We ran r2SCAN on tetragonal HfNi2ZnAl4 in I4/mmm and found that its avg. Bader charge (Hf) is 1.01 e, its avg. Bader charge (Ni) is -2.30 e, its avg. Bader charge (Zn) is -0.73 e and its avg. Bader charge (Al) is 1.08 e.
We ran r2SCAN on tetragonal MnFe3Pd12 in P4/mmm and found that its avg. Bader charge (Mn) is 0.95 e, its avg. Bader charge (Fe) is 0.85 e and its avg. Bader charge (Pd) is -0.29 e.
When Pd2Pt5Ga in Pbam is calculated with r2SCAN, the avg. Bader charge (Pd) is 0.03 e, the avg. Bader charge (Pt) is -0.20 e and the avg. Bader charge (Ga) is 0.91 e.